Calculated properties

Compound & Space group & Theory & Volume at 300 K from a machine-learned potential including vibrational effects [Å3/atom] \\
\hline
Ti3V2MoB12 & #191 & a learned potential, at 300 K with vibrations, on a structure that the potential relaxed and DFT didn't & 8.36 \\